ZnInAlO4 (Cmcm), holes / HSE06+SOC / largest ratio of power factor to scattering time at 300 K: 11 ×10¹⁰ W/(m K² s) / largest ratio of power factor to scattering time at 600 K: 31 ×10¹⁰ W/(m K² s) / largest ratio of power factor to scattering time at 900 K: 48 ×10¹⁰ W/(m K² s)
BaPt4As6 (C2/c), holes / HSE06+SOC / largest ratio of power factor to scattering time at 300 K: 13 ×10¹⁰ W/(m K² s) / largest ratio of power factor to scattering time at 600 K: 31 ×10¹⁰ W/(m K² s) / largest ratio of power factor to scattering time at 900 K: 43 ×10¹⁰ W/(m K² s)